When trigonal Mo₃AlCN (space group P-3m1, trigonal) is calculated with HISS, the calculated band gap is 0.00 eV.
When positive charge carriers (holes) in orthorhombic ordered Sr₀.₂₅Ca₀.₇₅Te (space group Cmmm, orthorhombic) is calculated with HSE06 + SOC, the Seebeck coefficient at 600 K (doping 1e+18 per cm³) is 538 μV/K, the Seebeck coefficient at 600 K (doping 1e+19 per cm³) is 342 μV/K, the Seebeck coefficient at 600 K (doping 1e+20 per cm³) is 160 μV/K and the Seebeck coefficient at 600 K (doping 1e+21 per cm³) is 48 μV/K.
When orthorhombic NaYPaS₄ (space group Imma, orthorhombic) is calculated with r2SCAN+rVV10, the formation energy is -1.98 eV/atom.
When Mg on Cu's site in La3CuSiSe7 (space group P63) is calculated with hybrid DFT (HSE06) (remark: further charges may be stable), the transition level above valence band (+1/0) is 2.23 eV and the transition level below conduction band (+1/0) is 0.04 eV.
When monoclinic La₅AuS₄ (space group C2/m, monoclinic) is calculated with r2SCAN+rVV10, the elastic constant (C11) is 115 GPa, the elastic constant (C12) is 70.8 GPa, the elastic constant (C13) is 53.3 GPa, the elastic constant (C22) is 120 GPa, the elastic constant (C23) is 46.8 GPa and the elastic constant (C33) is 133 GPa.
We ran HSE06 + SOC on Mg0.0625Cd0.125Zn0.8125O/ZnO on ZnO(10−10) and found that its electron barrier from the first layer into the second is 0.192 eV, its calculated first layer's gap is 2.249 eV and its calculated second layer's gap is 2.471 eV.
We ran hybrid DFT (HSE06) on tetragonal Hg₃BeTe₄ (space group I-42m, tetragonal) and found that its calculated least direct gap is 0.86 eV and its calculated band gap with spin-orbit coupling is 0.56 eV.
We ran r2SCAN+rVV10 on Ca4Rh (space group Cmce) and found that its field gradient Vzz (Rh) is 2.14 ×10²¹ V/m² and its field gradient's asymmetry (Rh) is 0.26.
We ran r2SCAN shifted to the HSE06 gap on monoclinic Pb₂InTaO₆ (space group C2/m, monoclinic) and found that its refractive index at 589 nm (along b) is 2.43, its refractive index at 589 nm (nearly perpendicular to the ab plane) is 2.44 and its refractive index at 589 nm (at 4° from a) is 2.47.
We ran DFT (PBEsol) on a neutral Ba vacancy in Ba2Au4GaGe3 (space group P-4m2) (30-atom cell) (remark: doubtful: the average over energy may be far from the value at the Fermi level itself, and can even change the other way) and found that its density of states within about 0.4 eV of the Fermi level is 0.491 states/eV per atom.
We ran DFT (r2SCAN) on orthorhombic Hf₃Cu₂Al₃ (space group Cmcm, orthorhombic) and found that its states at the Fermi level per eV per atom of its element (Hf 5d) is 1.16, its states at the Fermi level per eV per atom of its element (Cu 3d) is 0.15 and its states at the Fermi level per eV per atom of its element (Al 3p) is 0.25.
We ran r2SCAN+rVV10 on Ba3SrNi (space group Cc) and found that its volume is 49.5 Å³/atom.
When cubic Cs₆CaGe₈ (space group Pa-3, cubic) is calculated with DFT (r2SCAN), the magnetic moment is 0.00 μB/atom.
When the (10-10) surface of Sr3Cu2Zn2As4 (space group P-3m1) (ending in half a plane of Sr over CuZnAs2) is calculated with DFT (r2SCAN), the surface energy is 0.96 J/m2.
We ran DFT (r2SCAN) on MnFeRu2 (space group P4/mmm) and found that its mean Bader basin volume (Mn) is 9.9 Å³, its mean Bader basin volume (Fe) is 10.3 Å³ and its mean Bader basin volume (Ru) is 16.3 Å³.
When tetragonal CrRh₄Zn₃ (space group P4/mmm, tetragonal) is calculated with DFT (r2SCAN), the shear modulus is 87.8 GPa, the Young's modulus is 230 GPa, the Poisson ratio is 0.31, the density is 10.3 g/cm³, the hydrostatic bulk modulus is 200 GPa and the universal anisotropy index is 0.68.
When a Na(110)/MgAl₂O₄(110) stack is calculated with r2SCAN+rVV10, the shortest distance across is 2.25 Å and the interface dipole is -0.0910 eV.
We ran DFT (r2SCAN) on tetragonal Zr₂CuAl (space group P4/mmm, tetragonal) and found that its bulk modulus is 115 GPa.
When orthorhombic Se (space group C222₁, orthorhombic) (-3% strain along the [010] axis, no transverse cell relaxation) is calculated with rev-vdW-DF2, the electron effective mass is 0.82 m_e.
We ran DFT (r2SCAN) on trigonal Y₂HfP₃ (space group P-3m1, trigonal) (remark: metallic, and in good metals electrons carry most of the heat) and found that its electronic thermal conductivity by Wiedemann Franz at 300 K is 33 W/(m K), its bulk over shear modulus is 1.43, its longitudinal sound speed is 5.94 km/s, its transverse sound speed is 3.57 km/s, its mean sound speed is 3.95 km/s, its Debye temperature is 427 K and its minimum lattice thermal conductivity is 0.96 W/(m K).
We ran r2SCAN+rVV10 on orthorhombic PbIn₂Te₄(001) surface (space group Cccm, orthorhombic) and found that its surface energy is 0.31 J/m2.
We ran DFT (r2SCAN) on orthorhombic PbPa₂MoO₈ (space group Cmmm, orthorhombic) and found that its distance to the next valence band of its spin is 0.03 eV.
When beta-K2SO4-type Cs₂SeO₄ is calculated with DFT (r2SCAN), the electronic permittivity is 2.57, the ionic permittivity is 4.41, the refractive index is 1.60, the birefringence is 0.003, the reflectance below the gap is 0.054 and the electronic polarisability is 12.5 Å³ per formula unit. Experiment gives Cs2SeO4 (Pnma) a refractive index of 1.595.
When tetragonal LaScSn (space group I4/mmm, tetragonal) is calculated with DFT (r2SCAN), the states at Fermi level with spin-orbit coupling is 0.56 per eV per atom.